First-principles data

Crystal; Symmetry; Method; Result
Ca2Ga2O5; Ima2; r2SCAN meta-GGA; "volume of the conventional unit cell (Z = 4) 435.6 Å³; volume per atom 12.10 Å³"
Cu2Al2Te3S; C2; r2SCAN meta-GGA; volume of the conventional unit cell (16 atoms) 397.8 Å³
PbGa4O7; C2/c; r2SCAN meta-GGA; "volume of the conventional unit cell 689.8 Å³; number of formula units Z 4"
Hf2ReCo3; P6_3/mmc; DFT-LDA; volume of the conventional unit cell (Z = 2) 162.3 Å³
HfSn3S8; P3m1; r2SCAN+D3(BJ); volume of the conventional unit cell (Z = 1) 274.2 Å³
Pt4NiPd3Au4Ga4; I4mm; HSE12s; volume of the conventional unit cell (32 atoms) 481.7 Å³
KOH; P21/c; MS2; volume of the conventional unit cell (Z = 4) 165.6 Å³
RbCsPtC2; P3m1; PET-MAD-S 1.6 (machine-learned potential); volume of the conventional unit cell (5 atoms) 136.9 Å³